Computed values

## ThCo2P2 (P4/nmm)
r²SCAN results
thorium 6d density of states at the Fermi energy per eV per thorium atom: 0.21
thorium 5f density of states at the Fermi energy per eV per thorium atom: 0.16
cobalt 3d density of states at the Fermi energy per eV per cobalt atom: 0.32
phosphorus 3p density of states at the Fermi energy per eV per phosphorus atom: 0.16

## Th6RuTe2 (P-62m)
r2SCAN+rVV10 results
thorium 6d density of states at the Fermi energy per eV per thorium atom: 0.85
thorium 5f density of states at the Fermi energy per eV per thorium atom: 0.39
ruthenium 4d density of states at the Fermi energy per eV per ruthenium atom: 0.48
tellurium 5s density of states at the Fermi energy per eV per tellurium atom: 0.019
tellurium 5p density of states at the Fermi energy per eV per tellurium atom: 0.12